Simulation summary

tetragonal BaAlGa2Si (I4mm) by DFT (PBEsol) => transverse speed of sound in a polycrystal 2.790 km/s, elastic Debye temperature 330.3 K
orthorhombic Mo2Pd10CuAg3 (Amm2) by EAM (force field) => transverse speed of sound in a polycrystal 1.787 km/s, elastic Debye temperature 241.4 K
Al2Nb4MoW5 (Cm) by PET-MAD-S 1.6 (machine-learned potential) => transverse speed of sound in a polycrystal 2.455 km/s, elastic Debye temperature 323.3 K
orthorhombic FrAgS (Cmcm) by DFT (PBEsol) => transverse speed of sound in a polycrystal 0.944 km/s, elastic Debye temperature 96.03 K
monoclinic Y2SnS4 (C2/m) by DFT (PBEsol) => transverse speed of sound in a polycrystal 2.510 km/s, elastic Debye temperature 282.6 K
Ag2B2S2TeSe (C2) by DFT (PBEsol) => transverse speed of sound in a polycrystal 2.176 km/s, elastic Debye temperature 278.4 K
monoclinic Cu2CdSiSe2Te2 (C2) by r2SCAN meta-GGA => transverse speed of sound in a polycrystal 2.100 km/s, elastic Debye temperature 239.1 K
orthorhombic RbScGaF7 (Immm) by SevenNet-l3i5+D3(BJ) (machine-learned potential) => transverse speed of sound in a polycrystal 2.996 km/s, elastic Debye temperature 416.4 K
orthorhombic Ba2SrO3 (Cmcm) by MACE-MPA-0 (machine-learned potential) => transverse speed of sound in a polycrystal 2.346 km/s, elastic Debye temperature 285.8 K
trigonal Li3Y2ScS3Te3 (P31m) by PET-MAD-S 1.6 (machine-learned potential) => transverse speed of sound in a polycrystal 2.235 km/s, elastic Debye temperature 251.8 K
orthorhombic Lu3ScCS3 (Amm2) by PET-OMAD-S (machine-learned potential) => transverse speed of sound in a polycrystal 2.708 km/s, elastic Debye temperature 345.3 K
orthorhombic Mg2LaYPd2Si4 (C222) by PET-OMAD-S (machine-learned potential) => transverse speed of sound in a polycrystal 3.176 km/s, elastic Debye temperature 399.9 K
orthorhombic BaSrCa2Zn2N4 (Amm2) by HSE06 hybrid DFT => transverse speed of sound in a polycrystal 2.659 km/s, elastic Debye temperature 333.3 K
triclinic In3GaS2Se4 (P1) by DFT (PBEsol) => transverse speed of sound in a polycrystal 1.716 km/s, elastic Debye temperature 190.1 K
orthorhombic Pb2CdSnTe4 (Cmme) by PET-OMat-S (machine-learned potential) => transverse speed of sound in a polycrystal 1.607 km/s, elastic Debye temperature 166.2 K
monoclinic Rb2PdSSe (C2/m), C2/m configuration, 50% heteroatomic pairs by PET-MAD-S 1.6 (machine-learned potential) => transverse speed of sound in a polycrystal 1.913 km/s, elastic Debye temperature 209.4 K
SrAg2SnS3Se (P2) by SevenNet-0 (machine-learned potential) => transverse speed of sound in a polycrystal 1.419 km/s, elastic Debye temperature 161.1 K
Co2Pt3Cu7 (Cmmm) by MACE-MPA-0 (machine-learned potential) => transverse speed of sound in a polycrystal 2.278 km/s, elastic Debye temperature 324.3 K
Mg2HfZr7Zn2 (I4mm) by PET-OMat-S (machine-learned potential) => transverse speed of sound in a polycrystal 2.234 km/s, elastic Debye temperature 266.0 K
monoclinic scandium sesquiselenide (P21/m) by DFT (PBEsol) => transverse speed of sound in a polycrystal 2.340 km/s, elastic Debye temperature 269.5 K
triclinic AgPd3AuSn (P1) by DFT (PBEsol) => transverse speed of sound in a polycrystal 1.794 km/s, elastic Debye temperature 238.7 K
triclinic manganese thiochromite (P-1) by DFT (PBEsol) => transverse speed of sound in a polycrystal 3.215 km/s, elastic Debye temperature 421.5 K
tetragonal Ir2CoNiAl4 (P4mm) by r2SCAN meta-GGA => transverse speed of sound in a polycrystal 3.479 km/s, elastic Debye temperature 494.9 K